Computed values

Crystal, Method, Polaron binding energy [eV], Hopping activation energy Ea [eV], Optical detrapping energy [eV]
a hole in MgO at strains of +2% and +2%, PBEsol with a tuned U, 0.434, 0.425, 2.08
hole in rutile SiO₂ under strains of −2% and −2%, PBEsol+U, -0.253, 0.397, 1.46